{"compound": "pyrite-type PdS2", "method": "PW91", "cell volume V [Å³]": 211.9, "number of atoms in the cell": 12, "volume per atom [Å³]": 17.66}
{"compound": "Co3Mn2Si", "space_group": "P63/mmc", "method": "HSE12s", "cell volume V (Z = 2) [Å³]": 167.7, "volume per atom [Å³]": 13.97}
{"compound": "AlGa2As3", "space_group": "Cm", "method": "SevenNet-0 (machine-learned potential)", "cell volume V (Z = 2) [Å³]": 284.3}
{"compound": "ZrCoSi2", "space_group": "R-3m", "method": "DFT-HSE06", "cell volume V (hexagonal axes, Z = 3) [Å³]": 171.1}
{"compound": "ZnAu2Mg", "space_group": "P63/mmc", "method": "DFT-r2SCAN", "cell volume V [Å³]": 142.8, "number of atoms in the cell": 8}
{"compound": "SrZrCu2Zn2", "space_group": "P-3m1", "method": "DFT (LDA)", "cell volume V [Å³]": 111.2, "number of atoms in the cell": 6}
{"compound": "Ga2ZnMgBa", "space_group": "F222", "method": "DFT-PBEsol", "cell volume V (20 atoms) [Å³]": 459.9}
{"compound": "ilmenite-type SnZnO3", "method": "DFT-r2SCAN", "cell volume V (hexagonal axes, 30 atoms) [Å³]": 342.0}
{"compound": "Ag3Pt", "space_group": "P4/mmm", "method": "HISS", "cell volume V [Å³]": 67.35, "number of formula units Z": 1}
{"compound": "Zn2Be3Te5", "space_group": "R3m", "method": "MACE-MPA-0+D3(BJ) (machine-learned potential)", "cell volume V (hexagonal axes) [Å³]": 739.6, "number of atoms in the cell": 30}
{"compound": "SrCaSb4O12", "space_group": "P-31m", "method": "MACE-MPA-0 (machine-learned potential)", "cell volume V [Å³]": 260.5, "number of formula units Z": 1}
{"compound": "Pt3LuBa4O12", "space_group": "C2/m", "method": "DFT-r2SCAN", "cell volume V [Å³]": 595.6, "number of atoms in the cell": 40}
{"compound": "RbHTe", "space_group": "Amm2", "method": "r²SCAN+rVV10", "cell volume V [Å³]": 375.6, "number of formula units Z": 4}
{"compound": "MgSeO4", "space_group": "I41/a", "method": "DFT-r2SCAN", "cell volume V [Å³]": 255.8, "number of atoms in the cell": 24}
{"compound": "InTlF2", "space_group": "Imma", "method": "r²SCAN+rVV10+SOC", "cell volume V (Z = 4) [Å³]": 312.2}
{"compound": "AgCu5Ti4", "space_group": "Cmmm", "method": "EAM (force field)", "remark": "doubtful: it relaxed to a cell whose proportions differ from the given one's by over 8%", "cell volume V (20 atoms) [Å³]": 298.4}
{"compound": "Bi3CdMg2Na3", "space_group": "Cc", "method": "r²SCAN+rVV10", "cell volume V (Z = 4) [Å³]": 998.3, "volume per atom [Å³]": 27.73}
{"compound": "NbPtPd4", "space_group": "Cmmm", "method": "DFT-r2SCAN", "cell volume V [Å³]": 183.5, "number of formula units Z": 2, "volume per atom [Å³]": 15.29}
{"compound": "ScLiS2", "space_group": "I41/amd", "method": "DFT-r2SCAN", "cell volume V (16 atoms) [Å³]": 284.2}
{"compound": "Ga2AlIn3N6", "space_group": "P31m", "method": "SCAN", "cell volume V [Å³]": 159.0, "number of atoms in the cell": 12}
{"compound": "BiAuRb6Te", "space_group": "Imm2", "method": "r²SCAN+rVV10", "cell volume V [Å³]": 916.7, "number of atoms in the cell": 18}
{"compound": "Mn4V2GeSi", "space_group": "P4/mmm", "method": "DFT-HSE06", "cell volume V (8 atoms) [Å³]": 90.05}
{"compound": "Mg2Zn2STe3", "space_group": "Cm", "method": "DFT-r2SCAN", "cell volume V [Å³]": 453.2, "number of formula units Z": 2}
{"compound": "V4C2N", "space_group": "P2/c", "method": "DFT-r2SCAN", "cell volume V [Å³]": 138.0, "number of atoms in the cell": 14, "volume per atom [Å³]": 9.860}
{"compound": "Mg3FeS8", "space_group": "R-3", "method": "DFT-PBEsol", "cell volume V (hexagonal axes) [Å³]": 605.2, "number of atoms in the cell": 36}
{"compound": "MoW2S2Se2Te2", "space_group": "P3m1", "method": "r²SCAN+D3(BJ)", "cell volume V (9 atoms) [Å³]": 195.4}
{"compound": "Zn4MgS3Se2", "space_group": "Imm2", "method": "DFT-PBEsol", "cell volume V [Å³]": 421.7, "number of atoms in the cell": 20, "volume per atom [Å³]": 21.09}
{"compound": "Zn4HgSTe4", "space_group": "I-4", "method": "DFT-r2SCAN", "cell volume V (20 atoms) [Å³]": 552.5}
{"compound": "C15H7NO3", "space_group": "P21", "method": "r²SCAN+rVV10", "cell volume V (Z = 2) [Å³]": 495.0}
{"compound": "zinc-blende InSb", "space_group": "F-43m", "method": "RPBE", "cell volume V [Å³]": 305.3, "number of atoms in the cell": 8}
{"compound": "K2Sb2STe2Se", "space_group": "P1", "method": "DFT-HSE06", "cell volume V [Å³]": 299.7, "number of atoms in the cell": 8, "volume per atom [Å³]": 37.46}
{"compound": "YBa2Cu3O7", "space_group": "Pmmm", "method": "PET-MAD-S 1.6 (machine-learned potential)", "cell volume V [Å³]": 172.1, "number of formula units Z": 1}